Simulation summary

Y3Co4B4N3 (I4/mmm) was studied in r2SCAN, where its average interband dielectric loss factor ε″ over the 800–2500 nm band equals 26. LaNiAgP₂ (P4/nmm) was studied in r2SCAN, where its average interband dielectric loss factor ε″ over the 800–2500 nm band equals 20. Y₆GaTe₃Se₂ (C2/m) was studied in r2SCAN+rVV10, where its average interband dielectric loss factor ε″ over the 800–2500 nm band equals 8.0. HoRh₂B₂C (I4/mmm) was studied in r2SCAN, where its average interband dielectric loss factor ε″ over the 800–2500 nm band equals 23.